According to r2SCAN, HfRhAu2 [Pmmn] has a shear modulus of 57.2 GPa, a Young's modulus of 156 GPa, a Poisson ratio of 0.36, a density of 16.6 g/cm³, a hydrostatic bulk modulus of 190 GPa and a universal anisotropy index of 1.3. At the PBEsol level, NaBrF [I4/mmm] shows an electron effective mass of 0.66 electron masses. According to Boltzmann equation in PET-MAD, on a structure that the potential relaxed and DFT didn't, NbIrSi [F-43m, No. 216] (temperature: 300) has a mean lattice thermal conductivity at 300 K by the Boltzmann equation in a learned potential of 35.22 W/(m K), a lattice thermal conductivity in its best direction at 300 K by the Boltzmann equation in a learned potential of 35.22 W/(m K), a lattice thermal conductivity in its worst direction at 300 K by the Boltzmann equation in a learned potential of 35.22 W/(m K), a ratio of the best direction's lattice thermal conductivity to the worst's at 300 K by the Boltzmann equation in a learned potential of 1.00, a mean lattice thermal conductivity with one isotope of each element at 300 K by the Boltzmann equation in a learned potential of 35.42 W/(m K) and a mean width of the phonons, as a share of their frequency, at 300 K by the Boltzmann equation in a learned potential of 0.45 %. At the RPBE level, the (100) surface of La8SiTe7 [Fm-3m] (remark: on the La4SiTe3 side of (100), next to La and Si) shows an energy of N2's fragments side by side in RPBE of -1.92 eV. At the HSE06 + spin-orbit coupling level, hole transport in B3 beryllium monosulfide shows a highest power factor over relaxation time (300 K) of 17 ×10¹⁰ W/(m K² s), a highest power factor over relaxation time (600 K) of 51 ×10¹⁰ W/(m K² s) and a highest power factor over relaxation time (900 K) of 90 ×10¹⁰ W/(m K² s). At the r2SCAN level, TiV2Ru5B2 [P4/mbm] shows a quadrupole coupling size (V) of 2.36 MHz, a highest NQR line (V) of 0.496 MHz, a field gradient Vzz (B) of 0.13 ×10²¹ V/m², a field gradient's asymmetry (B) of 0.74, a quadrupole coupling size (B) of 0.124 MHz and a highest NQR line (B) of 0.067 MHz. At the PBEsol level, Mn3AuN [P-4m2, No. 115] (biaxially strained by +3% in the (110) plane) shows a magnetic moment of 0.00 μB per atom. According to r²SCAN + spin-orbit coupling, mobile electrons in Ca3Ir(CN)3 [P6_3/m, No. 176] (remark: The undoped crystal's own electrons and holes change the coefficient by 10 μV/K or more up to 10¹⁸ per cm³ at 900 K, and the second set's often at heavier doping and lower temperature too. Those values hang on the gap, and on giving electrons and holes the same relaxation time. r2SCAN usually makes a gap too narrow. HSE06 gives these bands a gap of 1.43 eV) has a Seebeck coefficient at 900 K (doping 1e+18 per cm³) of -470 μV/K, a Seebeck coefficient at 900 K (doping 1e+19 per cm³) of -406 μV/K, a Seebeck coefficient at 900 K (doping 1e+20 per cm³) of -219 μV/K and a Seebeck coefficient at 900 K (doping 1e+21 per cm³) of -72 μV/K.